Calculated properties

compound	symmetry	theory	result
Ti2N2S	I4/mmm, #139	DFT-HSE06	conventional cell volume 164.3 Å³; number of formula units Z 2
MgZn2P2	P42/nmc, #137	LAK	unit-cell volume (40 atoms) 790.4 Å³; volume per atom 19.76 Å³
rock-salt GeS	Fm-3m, #225	DFT-PBEsol	unit-cell volume 151.9 Å³; number of atoms in the cell 8
ordered Ga0.25Al0.75As	P3m1, #156	DFT-PBEsol	unit cell volume (8 atoms) 182.4 Å³; volume per atom 22.80 Å³
MgIn2HfO6	P-6m2, #187	MACE-MPA-0 (machine-learned potential)	cell volume (10 atoms) 130.9 Å³
Na2TiMoO6	P4/mmm, #123	MACE-MPA-0 (machine-learned potential)	conventional cell volume 119.7 Å³; number of atoms in the cell 10
Cs2LaReO6	Fm-3m, #225	DFT-PBE	cell volume (Z = 4) 672.8 Å³; volume per atom 16.82 Å³
Sr2ZrSnO6	Fm-3m, #225	DFT (LDA)	unit-cell volume (40 atoms) 536.7 Å³